First-principles data

RhPCl$_2$ in P3m1, atomically thin sheet, N = 2 layers | rVV10 | cleavage energy 0.38 J/m^2
Mg$_2$CoBr$_6$ in P$\bar{3}$1m, atomically thin sheet, N = 2 layers | r2SCAN+rVV10 | cleavage energy 0.21 J/m^2
Eu$_3$Bi$_2$S$_4$F$_4$ in I4/mmm, atomically thin sheet, 1 layer thick | r2SCAN+D3(BJ) | cleavage energy 0.69 J/m^2
CdClI in P2$_1$/m, atomically thin sheet, N = 3 layers | PET-OMAD-S+D3(BJ) (machine-learned potential) | cleavage energy 0.31 J/m^2
CaCdI$_4$ in C2/m, atomically thin sheet, N = 2 layers | r2SCAN+D3(BJ) | cleavage energy 0.19 J/m^2
ZnIn2S4 in P63mc, sheet, 1 layer | r2SCAN+D3(BJ) | cleavage energy 0.56 J/m^2
ZrGeSSe$_3$ in Cmc2$_1$, atomically thin sheet, N = 2 layers | r2SCAN+D3(BJ) | cleavage energy 0.40 J/m^2
ZrSnTe$_4$ in Cmc2$_1$, atomically thin sheet, N = 2 layers | rev-vdW-DF2 | cleavage energy 0.36 J/m^2
magnesium wolframate (MgWO$_4$) in C2/c, atomically thin sheet, N = 2 layers | PET-OMat-S+D3(BJ) (machine-learned potential) | cleavage energy 0.41 J/m^2
AgBrCl in P2$_1$/m, atomically thin sheet, 1 layer thick | rVV10 | cleavage energy 0.37 J/m^2
TlGeF$_2$Br in P2$_1$/m, atomically thin sheet, 1 layer thick | rVV10 (remark: doubtful: differences from other cells or methods may come from unequal k-meshes, smearings or other settings) | cleavage energy 0.38 J/m^2
AuInTe$_2$ in Pccm, atomically thin sheet, 1 layer thick | rVV10 | cleavage energy 0.39 J/m^2
HfZr2TiS8 in P2, sheet, 1 layer | HSE06+D3 | cleavage energy 0.25 J/m^2
Y$_2$CBr$_2$ in R$\bar{3}$m, atomically thin sheet, 1 layer thick | r2SCAN+D3(BJ)-ATM | cleavage energy 0.20 J/m^2
TlCl$_2$Br in Cm, atomically thin sheet, 1 layer thick | PET-OMat-S+D3(BJ) (machine-learned potential) | cleavage energy 0.18 J/m^2
1T-palladium diselenide, atomically thin sheet, N = 2 layers | r2SCAN+D3(BJ) | cleavage energy 0.66 J/m^2